We ran r2SCAN+rVV10 on ZnCN$_2$ (I$\bar{4}$2d) and found that its volume of the conventional unit cell is 409.6 Å³, its number of atoms in the cell is 32 and its volume per atom is 12.80 Å³.